First-principles data

Task: estimate the r²SCAN+rVV10 result for FeGaGe (P4/nmm, tetragonal).
Answer: unit-cell volume (6 atoms) 88.98 Å³

Q: What does GAM give for RhPt3Zn4 (P4/mmm)?
A: The unit-cell volume is 116.3 Å³, the number of formula units Z is 1 and the volume per atom is 14.54 Å³.

Task: estimate the DFT-LDA result for Ga3Al3As5Sb (P3m1, trigonal).
Answer: unit-cell volume 278.3 Å³ and number of atoms in the cell 12

Task: estimate the r2SCAN meta-GGA result for Ga3Am(BO3)4 (C2, monoclinic).
Answer: unit-cell volume (Z = 2) 390.8 Å³ and volume per atom 9.770 Å³

Q: What does r²SCAN+rVV10 give for Yb2InBr5 (I4/mcm, tetragonal)?
A: The unit-cell volume is 905.0 Å³ and the number of formula units Z is 4.

Q: What does PET-MAD-S 1.6 (machine-learned potential) give for LiGaF4 (Cmmm, orthorhombic)?
A: The unit-cell volume (12 atoms) is 124.4 Å³.

Task: estimate the r2SCAN meta-GGA result for FePt6Sn (P4/mmm, tetragonal).
Answer: unit-cell volume 123.9 Å³ and number of formula units Z 1

Task: estimate the DFT (PBE) result for B3N2P (Imm2, orthorhombic).
Answer: unit-cell volume 93.30 Å³ and number of formula units Z 2

Q: What does GFN1-xTB (tight binding) give for ordered Ga0.625Al0.375P (P3m1, trigonal)?
A: The unit-cell volume (16 atoms) is 353.4 Å³ and the volume per atom is 22.09 Å³.

Task: estimate the r2SCAN meta-GGA result for LuYO2(O2) (Cm, monoclinic).
Answer: unit-cell volume (12 atoms) 150.0 Å³

Task: estimate the DFT (PBEsol) result for Li3InGa (R3m, rhombohedral).
Answer: unit-cell volume (hexagonal axes, 15 atoms) 250.7 Å³

Q: What does SCAN give for GaBAs2 (P-4m2, tetragonal)?
A: The unit-cell volume (4 atoms) is 71.37 Å³ and the volume per atom is 17.84 Å³.